First-principles data

[r2SCAN+D3(BJ)] Rh3Y2Si [R-3m], neutral B interstitial defect, 24-atom cell, from the pure elements: E_form = 1.35 eV
[r²SCAN] Ba3Rh4Ge4 [I-43m], neutral Rh vacancy, Rh-rich: E_form = 1.71 eV
[r²SCAN] HfCaO3 [R-3], neutral Hf vacancy, Hf-rich: E_form = 16.10 eV
[GGA-PBEsol] double perovskite RuLa2LiO6, neutral O vacancy, O-rich: E_form = 3.76 eV
[GGA-PBEsol] Zn12Ag3Ti [P4/mmm], neutral Ag vacancy (site 2 of 2), 32-atom cell, from the pure elements: E_form = 0.82 eV
[r²SCAN] SnTiScN [P-3m1], neutral Sc vacancy, 32-atom cell, from the pure elements: E_form = 3.26 eV
[LDA] GaTi4SiC2 [P-6m2], neutral antisite Si on the C sublattice, 32-atom cell, from the pure elements (remark: doubtful: it includes the strain energy of another functional's geometry): E_form = 3.24 eV
[HSE] ZrNbRu2 [P4/mmm], neutral Ru-on-Zr antisite, 32-atom cell, from the pure elements (remark: doubtful: it includes the strain energy of another functional's geometry): E_form = 0.40 eV
[HSE] GeSi11 [R3], neutral Si vacancy (site 3 of 7), 48-atom cell, Si-rich (remark: doubtful: it includes the strain energy of another functional's geometry): E_form = 4.30 eV
[LDA] D019 PtCo3, neutral Pt vacancy, 24-atom cell, Pt-rich (remark: doubtful: it includes the strain energy of another functional's geometry): E_form = 3.29 eV
[HSE] TiZrMg2N4 [P2/m], neutral Ti vacancy, 48-atom cell, from the pure elements (remark: doubtful: it includes the strain energy of another functional's geometry): E_form = 12.95 eV
[r2SCAN+SOC] Ga3CuIr4La2 [P-4m2], neutral Cu self-interstitial, 30-atom cell, from the pure elements (remark: doubtful: it includes the strain energy of another functional's geometry): E_form = 1.44 eV